Simulation summary

EuCoOS (P6_3mc) / r²SCAN / DOS(E_F) 0.37 per eV per atom
Sr2Pd4SnSb3 (P-4m2) / r²SCAN / DOS(E_F) 0.47 per eV per atom